Simulation summary

Calculations on ordered Sc0.125Al0.875N in No. 8 with r2SCAN yield a mh* (Fröhlich model) of 3.5 m_e and a Fröhlich effective mass for electrons of 0.32 m_e.
With r2SCAN+rVV10, we obtain for ordered Ba2.5Sr0.5Sb2 in No. 12 a Fermi-level DOS including spin-orbit effects of 0.05 per eV per atom.
Calculations on a N–vacancy defect pair (N(O)–V(O)) in ordered Hf0.5Zr0.5O2 in No. 7 (an ordered alloy) with HSE06 (remark: a level of N_O–v_O may be missing; shallow levels aren't counted) yield a lowest stable charge state of -3 e.
With r2SCAN, we obtain for the (210) surface of NdAsTe in Pnma a γ_surf of 0.73 J/m2.
With PBEsol, we obtain for the Nb1 Ru2 Ti1 (331) surface in No. 225 a WF of 4.12 eV.
Calculations on Bi1 La6 Se4 in No. 63 with r2SCAN+rVV10 yield a principal component of the electric field gradient at the bismuth site of -23.8 ×10²¹ V/m², an asymmetry parameter of the electric field gradient at Bi of 0.52, a magnitude of the Bi quadrupole coupling constant of 243 MHz and a highest-frequency Bi NQR line of 39.5 MHz.
With a learned potential, we obtain for melt-quenched amorphous 53.8Al2O3–36.9SiO2–9.2TiO2 (mol%) a mass density ρm of 2.767 g/cc, a number density of 80.434 atoms/nm³ and an average cation CN of 4.370.
Calculations on tetragonal diplatinum silicide (+1.8% shear strain between [110] and [001]) with HSE06 yield a theoretical E_gap of 0.00 eV.